Calculated properties

We ran HSE06 on orthorhombic calcium vanadium oxide CaV3O5 [Cmcm, orthorhombic] and found that its net magnetic moment is 0.00 μB/atom. When a neutral Ni-site vacancy (V(Ni)) in monoclinic Tc-Ni-Pd compound Tc23Ni6Pd15 [Pm, monoclinic] (Ni-rich) is calculated with r2SCAN, the formation energy is 2.72 eV. When a Cl substitutional on O (Cl(O)) in trigonal scandium indium oxide Sc4In2O9 [P-3c1, trigonal] (site 6f at 0.31 0 0.25, in the growth that favours it most) is calculated with r²SCAN with HSE06 band edges, the formation energy with Fermi level at valence band top (charge -1) is 8.37 eV. When Cs2HfTe3O12 [R-3m] is calculated with HSE06, the calculated band gap is 3.38 eV. When SrF2(110) on an orthorhombic CsPbBr3(010) substrate is calculated with r²SCAN+rVV10, the work of separation is 0.481 J/m², the shortest distance across is 2.49 Å and the interface dipole is -1.65 eV. We ran r²SCAN+rVV10 with HSE06 band edges on HfPdSn(110) grown on MgF2(100) and found that its valence offset (film less substrate) is 6.75 eV and its conduction offset (film less substrate) is -2.30 eV. When orthorhombic strontium molybdenum oxide Sr2Mo2O5 [Cmcm, orthorhombic] is calculated with r2SCAN, the energy above competing phases is 39 meV/atom and the states at Fermi level is 0.21 per eV per atom. We ran r2SCAN on MgPt7 [Fm-3m] (remark: metallic, and in good metals electrons carry most of the heat) and found that its electronic thermal conductivity by Wiedemann Franz at 300 K is 68 W/(m K), its bulk over shear modulus is 3.30, its longitudinal sound speed is 4.23 km/s, its transverse sound speed is 1.96 km/s, its mean sound speed is 2.21 km/s, its Debye temperature is 265 K and its minimum lattice thermal conductivity is 0.74 W/(m K). We ran HSE06 on monoclinic potassium neodymium terbium selenide K2NdTbSe4 [P2/m, monoclinic] (remark: 4f levels left out) and found that its calculated least direct gap is 2.63 eV. We ran r2SCAN on hexagonal Pd-Cu-Zn compound PdCu6Zn [P-6m2, hexagonal] and found that its elastic constant (C11) is 235 GPa, its elastic constant (C12) is 139 GPa, its elastic constant (C13) is 102 GPa, its elastic constant (C33) is 272 GPa and its elastic constant (C44) is 41.8 GPa. We ran r²SCAN+rVV10 on monoclinic rubidium technetium iodide RbTcI6 [C2/m, monoclinic] and found that its site moments (Tc) is 2.21 μB. We ran r2SCAN on TiNbP [Pnma] and found that its permittivity at 633 nm (ε1) is 2.6 and its permittivity at 633 nm (ε2) is 27.